First-principles data

r2SCAN+rVV10, harmonic gives monazite-type CaSO4 a maximum phonon energy ħω_max (r²SCAN) of 1258 cm^-1, a phonon entropy at 298 K from r²SCAN with van der Waals corrections of 103.8 J/(mol K) and a frequency of the most unstable phonon mode from r2SCAN (negative, or 0 if all modes are stable) of 0 cm^-1. In experiments on CaSO4 (anhydrite, Cmcm), the standard entropy is 107 J/(mol K) (298.15 K).